First-principles data

DFT-r2SCAN gives LaHfGe (I4/mmm, #139) a μ_0M_s of 0.25 T and a spin polarisation P(E_F) of 18 %.
EAM (force field) predicts that PtAgCu6 (P4/mmm, #123) has a G_H of 30.03 GPa, an E_VRH of 81.55 GPa, a second-order elastic constant C11 of 110.5 GPa, a second-order elastic constant C12 of 91.73 GPa, a second-order elastic constant C13 of 83.46 GPa and a second-order elastic constant C33 of 122.0 GPa.
r2SCAN+rVV10 gives the Sn(100)–1L-arsenene interface an ideal work of separation (unrelaxed) of 0.397 J m-2, a monolayer–substrate separation of 3.137 angstrom and a contact work function of 4.141 eV.
r2SCAN with HSE06's shift predicts that amorphous aluminum zirconium hafnium oxynitride (Zr/(Al+Zr+Hf) = 0.14, Hf/(Al+Zr+Hf) = 0.12, N/(N+O) = 0.5) (remark: a learned potential made the glass) has a computed optical band gap (Tauc) of 3.920 eV and a refractive index at 633 nm of 2.079.
PET-OMat-S (machine-learned potential) gives Pb4GeSi7 (P3m1) a bulk modulus of 45 GPa.
r2SCAN+U shifted to the HSE06 gap gives ZnNi3B4O10 (P1) a 589 nm refractive index along an indicatrix axis inclined at 32° to a of 1.75, a refractive index for 589 nm light polarised at an angle of 41° to the b-axis of 1.81 and a refractive index at 48° from [001] at a wavelength of 589 nm of 1.84.
OFR2 predicts that AuRhCu2 (P4/mmm, #123) has an E_form of 0.06 eV/atom.
DFT-r2SCAN gives Mg8Au2In (Imm2, #44) an imaginary part of the interband dielectric function at 0.5 eV of 83, an imaginary part of the interband dielectric function at 0.75 eV of 45, an imaginary part of the interband dielectric function at 1 eV of 29, an imaginary part of the interband dielectric function at 1.25 eV of 38, an imaginary part of the interband dielectric function at 1.5 eV of 47 and an imaginary part of the interband dielectric function at 2 eV of 21.